HfZr3S3Se5 [Cm] by rev-vdW-DF2 → volume of the unit cell 579.7 Å³, number of atoms in the cell 24
KBi2NbO6 [C2/m] by HSE → cell volume V (40 atoms) 651.8 Å³
Co3PtCu3 [R3m] by EAM (force field) → unit-cell volume (hexagonal axes) 250.3 Å³, number of formula units Z 3, volume per atom 11.92 Å³
Ca3SbBO3 [P63/mmc] by HSE → unit cell volume (Z = 2) 292.5 Å³